Task: estimate the r2SCAN result for VFe2Pt in P4/mmm.
Answer: mean ε2 over 800–2500 nm (interband only, no Drude term) 27

Q: What does r2SCAN give for Mo2Rh5Pt5 in C2/m?
A: The mean ε2 over 800–2500 nm (interband only, no Drude term) is 98.

Q: What does r2SCAN give for BaAu2 in I41/amd?
A: The mean ε2 over 800–2500 nm (interband only, no Drude term) is 16.

Q: What does r2SCAN give for Pt3AuZn2 in P4/mmm?
A: The mean ε2 over 800–2500 nm (interband only, no Drude term) is 18.

Q: What does r2SCAN give for NdRu2Ge2 in I4/mmm?
A: The mean ε2 over 800–2500 nm (interband only, no Drude term) is 20.

Q: What does r2SCAN give for Nb2Ru4Zn3 in P-3m1?
A: The mean ε2 over 800–2500 nm (interband only, no Drude term) is 31.

Task: estimate the r²SCAN+rVV10 result for CaLa2Sb2 in P4/mbm.
Answer: mean ε2 over 800–2500 nm (interband only, no Drude term) 14

Q: What does r2SCAN give for Hf2Ti4TaNb2 in P-1?
A: The mean ε2 over 800–2500 nm (interband only, no Drude term) is 48.

Q: What does r²SCAN+rVV10 give for CuTe2Se2 in C2/c?
A: The mean ε2 over 800–2500 nm (interband only, no Drude term) is 22.

Task: estimate the r2SCAN result for Ca2PtGe2Si in Fmmm.
Answer: mean ε2 over 800–2500 nm (interband only, no Drude term) 19

Q: What does r2SCAN give for BaCaAuSi3 in Fmmm?
A: The mean ε2 over 800–2500 nm (interband only, no Drude term) is 15.

Q: What does r2SCAN give for Ca2IrGe2 in C2/m?
A: The mean ε2 over 800–2500 nm (interband only, no Drude term) is 17.

Q: What does r2SCAN give for LaPdSn in Pnma?
A: The mean ε2 over 800–2500 nm (interband only, no Drude term) is 22.

Q: What does r2SCAN give for Ca5Au2Ge in I4/mcm?
A: The mean ε2 over 800–2500 nm (interband only, no Drude term) is 32.

Q: What does r²SCAN+rVV10 give for Ba2La2Bi2P in I4/mmm?
A: The mean ε2 over 800–2500 nm (interband only, no Drude term) is 5.3.

Q: What does r2SCAN give for SrGa4Al2 in Immm?
A: The mean ε2 over 800–2500 nm (interband only, no Drude term) is 21.